Calculated properties

1. Pm2Pb2O7 [Fd-3m]: r²SCAN volume 14.5 Å³/atom